According to DFT (r2SCAN), LiYHfS4 (Imma) has a field gradient Vzz (Hf) of -8.39 ×10²¹ V/m², a field gradient's asymmetry (Hf) of 0.05, a quadrupole coupling size (Hf) of 684 MHz and a highest NQR line (Hf) of 147 MHz.
At the DFT (r2SCAN) level, Ca8MgCu2 (C2/m) shows a field gradient Vzz (Mg) of -0.89 ×10²¹ V/m², a field gradient's asymmetry (Mg) of 0.31, a quadrupole coupling size (Mg) of 4.30 MHz, a highest NQR line (Mg) of 1.27 MHz, a field gradient Vzz (Cu) of -0.57 ×10²¹ V/m² and a field gradient's asymmetry (Cu) of 0.92.
According to DFT (r2SCAN), Ti2NiAs (P21/m) has a field gradient Vzz (Ni) of -3.69 ×10²¹ V/m², a field gradient's asymmetry (Ni) of 0.04, a quadrupole coupling size (Ni) of 14.5 MHz, a highest NQR line (Ni) of 7.24 MHz, a field gradient Vzz (As) of 1.39 ×10²¹ V/m² and a field gradient's asymmetry (As) of 0.32.
According to DFT (r2SCAN), ThCr2Si2 (I4/mmm) has a field gradient Vzz (Th) of -5.49 ×10²¹ V/m², a field gradient's asymmetry (Th) of 0.00, a quadrupole coupling size (Th) of 413 MHz, a highest NQR line (Th) of 124 MHz, a field gradient Vzz (Cr) of 1.83 ×10²¹ V/m² and a field gradient's asymmetry (Cr) of 0.00.
According to r2SCAN+rVV10, SrZnAsI (R-3m) has a field gradient Vzz (I) of 7.75 ×10²¹ V/m², a field gradient's asymmetry (I) of 0.00, a quadrupole coupling size (I) of 129 MHz and a highest NQR line (I) of 38.7 MHz.
At the DFT (r2SCAN) level, CaOs4Si2 (Cmmm) shows a field gradient Vzz (Ca) of -2.24 ×10²¹ V/m², a field gradient's asymmetry (Ca) of 0.08, a quadrupole coupling size (Ca) of 2.21 MHz and a highest NQR line (Ca) of 0.474 MHz.
At the DFT (r2SCAN) level, Ni2RhGe (P4/mmm) shows a field gradient Vzz (Ni) of 2.18 ×10²¹ V/m², a field gradient's asymmetry (Ni) of 0.98, a quadrupole coupling size (Ni) of 8.53 MHz, a highest NQR line (Ni) of 4.90 MHz, a field gradient Vzz (Rh) of -9.09 ×10²¹ V/m² and a field gradient's asymmetry (Rh) of 0.00.
According to r2SCAN+rVV10, Mo2Te3S (P3m1) has a field gradient Vzz (S) of -5.09 ×10²¹ V/m², a field gradient's asymmetry (S) of 0.00, a quadrupole coupling size (S) of 8.55 MHz and a highest NQR line (S) of 4.27 MHz.
At the DFT (r2SCAN) level, Ca2CuAu (Amm2) shows a field gradient Vzz (Cu) of -3.51 ×10²¹ V/m², a field gradient's asymmetry (Cu) of 0.84, a quadrupole coupling size (Cu) of 18.7 MHz and a highest NQR line (Cu) of 10.4 MHz.
According to r2SCAN+rVV10, ammonium hexachloroplatinate(IV) ((NH4)2PtCl6) (Fm-3m) has a field gradient Vzz (N) of 0.00 ×10²¹ V/m², a field gradient Vzz (H) of 3.13 ×10²¹ V/m², a field gradient's asymmetry (H) of 0.00, a quadrupole coupling size (H) of 0.217 MHz, a highest NQR line (H) of 0.162 MHz and a field gradient Vzz (Pt) of 0.00 ×10²¹ V/m².
At the DFT (r2SCAN) level, Sr4PtTi3O12 (P4/m) shows a field gradient Vzz (Sr) of 2.25 ×10²¹ V/m², a field gradient's asymmetry (Sr) of 0.69, a quadrupole coupling size (Sr) of 16.6 MHz and a highest NQR line (Sr) of 2.66 MHz.
At the r2SCAN+rVV10 level, C7H8O2S (P-1) shows a field gradient Vzz (S) of 16.2 ×10²¹ V/m², a field gradient's asymmetry (S) of 0.58, a quadrupole coupling size (S) of 27.2 MHz and a highest NQR line (S) of 14.4 MHz.
According to DFT (r2SCAN), Nb2PtGa (P4/mmm) has a field gradient Vzz (Nb) of 2.72 ×10²¹ V/m², a field gradient's asymmetry (Nb) of 0.85, a quadrupole coupling size (Nb) of 21.1 MHz, a highest NQR line (Nb) of 3.30 MHz, a field gradient Vzz (Ga) of -7.14 ×10²¹ V/m² and a field gradient's asymmetry (Ga) of 0.00.
According to DFT (r2SCAN), SrCe2S4 (I-42d) has a field gradient Vzz (Sr) of 2.83 ×10²¹ V/m², a field gradient's asymmetry (Sr) of 0.00, a quadrupole coupling size (Sr) of 20.8 MHz, a highest NQR line (Sr) of 3.47 MHz, a field gradient Vzz (S) of 1.43 ×10²¹ V/m² and a field gradient's asymmetry (S) of 0.97.
According to r2SCAN+rVV10, (NO2)OsF6 (Cmmm) has a field gradient Vzz (O) of 12.8 ×10²¹ V/m² and a field gradient's asymmetry (O) of 0.01.
At the DFT (r2SCAN) level, Ag2RuF8 (C2/m) shows a field gradient Vzz (Ag) of 6.18 ×10²¹ V/m², a field gradient's asymmetry (Ag) of 1, a field gradient Vzz (Ru) of 2.93 ×10²¹ V/m², a field gradient's asymmetry (Ru) of 0.04, a quadrupole coupling size (Ru) of 32.6 MHz and a highest NQR line (Ru) of 9.77 MHz.
According to DFT (r2SCAN), Ca8Mg2Ga (C2/m) has a field gradient Vzz (Ga) of 2.28 ×10²¹ V/m² and a quadrupole coupling size (Ga) of 9.43 MHz.
At the DFT (r2SCAN) level, Sr2Pd6Ge (Fm-3m) shows a field gradient Vzz (Sr) of 0.00 ×10²¹ V/m², a field gradient Vzz (Pd) of -4.76 ×10²¹ V/m², a field gradient's asymmetry (Pd) of 0.00, a quadrupole coupling size (Pd) of 76.0 MHz, a highest NQR line (Pd) of 22.8 MHz and a field gradient Vzz (Ge) of 0.00 ×10²¹ V/m².
At the DFT (r2SCAN) level, YSc2SnC (P4/mmm) shows a field gradient Vzz (Y) of -20.6 ×10²¹ V/m², a field gradient's asymmetry (Y) of 0.00, a field gradient Vzz (Sc) of -11.7 ×10²¹ V/m², a field gradient's asymmetry (Sc) of 0.01, a quadrupole coupling size (Sc) of 62.1 MHz and a highest NQR line (Sc) of 13.3 MHz.
According to r2SCAN+rVV10, Y2MgTe4 (Fd-3m) has a field gradient Vzz (Y) of 1.22 ×10²¹ V/m², a field gradient's asymmetry (Y) of 0.00, a field gradient Vzz (Mg) of 0.00 ×10²¹ V/m², a field gradient Vzz (Te) of 10.0 ×10²¹ V/m² and a field gradient's asymmetry (Te) of 0.00.
According to DFT (r2SCAN), CsAg2AsO4 (I-42m) has a field gradient Vzz (As) of -0.88 ×10²¹ V/m², a field gradient's asymmetry (As) of 0.00, a quadrupole coupling size (As) of 6.61 MHz, a highest NQR line (As) of 3.31 MHz, a field gradient Vzz (O) of 11.8 ×10²¹ V/m² and a field gradient's asymmetry (O) of 0.62.
At the DFT (r2SCAN) level, AcB2O4Br (P-1) shows a field gradient Vzz (Ac) of -20.7 ×10²¹ V/m², a field gradient's asymmetry (Ac) of 0.46, a field gradient Vzz (Br) of -7.48 ×10²¹ V/m², a field gradient's asymmetry (Br) of 0.78, a quadrupole coupling size (Br) of 55.9 MHz and a highest NQR line (Br) of 30.6 MHz.
According to DFT (r2SCAN), TaVSb4 (Cm) has a field gradient Vzz (Ta) of -15.0 ×10²¹ V/m², a field gradient's asymmetry (Ta) of 0.34, a quadrupole coupling size (Ta) of 1152 MHz, a highest NQR line (Ta) of 244 MHz, a field gradient Vzz (V) of -3.80 ×10²¹ V/m² and a field gradient's asymmetry (V) of 0.30.
At the r2SCAN+rVV10 level, TlI3 (Pnma) shows a field gradient Vzz (Tl) of 2.25 ×10²¹ V/m² and a field gradient's asymmetry (Tl) of 0.40.
According to DFT (r2SCAN), RbCuPu2S4 (Cmcm) has a field gradient Vzz (Rb) of -2.07 ×10²¹ V/m², a field gradient's asymmetry (Rb) of 0.18, a quadrupole coupling size (Rb) of 6.69 MHz, a highest NQR line (Rb) of 3.36 MHz, a field gradient Vzz (Cu) of -1.95 ×10²¹ V/m² and a field gradient's asymmetry (Cu) of 0.63.
According to DFT (r2SCAN), AgAl(SO4)2 (C2/m) has a field gradient Vzz (S) of -3.23 ×10²¹ V/m², a field gradient's asymmetry (S) of 0.31, a quadrupole coupling size (S) of 5.41 MHz and a highest NQR line (S) of 2.75 MHz.
According to DFT (r2SCAN), AgIn4Sn4 (I-42m) has a field gradient Vzz (Sn) of -2.31 ×10²¹ V/m² and a field gradient's asymmetry (Sn) of 0.08.
According to DFT (r2SCAN), Ca4RhGa (C2/c) has a field gradient Vzz (Rh) of -12.6 ×10²¹ V/m², a field gradient's asymmetry (Rh) of 0.02, a field gradient Vzz (Ga) of 6.48 ×10²¹ V/m², a field gradient's asymmetry (Ga) of 0.72, a quadrupole coupling size (Ga) of 26.8 MHz and a highest NQR line (Ga) of 14.5 MHz.
At the DFT (r2SCAN) level, Rb3Ac(BO3)2 (P-3m1) shows a field gradient Vzz (Ac) of -5.41 ×10²¹ V/m², a field gradient's asymmetry (Ac) of 0.00, a field gradient Vzz (B) of 2.67 ×10²¹ V/m², a field gradient's asymmetry (B) of 0.00, a quadrupole coupling size (B) of 2.62 MHz and a highest NQR line (B) of 1.31 MHz.
According to DFT (r2SCAN), Ru3Rh (P63/mmc) has a field gradient Vzz (Ru) of 0.60 ×10²¹ V/m², a field gradient's asymmetry (Ru) of 0.51, a quadrupole coupling size (Ru) of 6.71 MHz, a highest NQR line (Ru) of 1.92 MHz, a field gradient Vzz (Rh) of -0.20 ×10²¹ V/m² and a field gradient's asymmetry (Rh) of 0.00.
At the DFT (r2SCAN) level, MnAl5 (Pmma) shows a field gradient Vzz (Mn) of -0.90 ×10²¹ V/m², a field gradient's asymmetry (Mn) of 0.43, a quadrupole coupling size (Mn) of 7.16 MHz and a highest NQR line (Mn) of 2.08 MHz.
At the DFT (r2SCAN) level, Rb2Hg3ZnF12 (R-3m) shows a field gradient Vzz (Rb) of -1.36 ×10²¹ V/m², a field gradient's asymmetry (Rb) of 0.00, a quadrupole coupling size (Rb) of 4.38 MHz, a highest NQR line (Rb) of 2.19 MHz, a field gradient Vzz (Zn) of -0.43 ×10²¹ V/m² and a field gradient's asymmetry (Zn) of 0.00.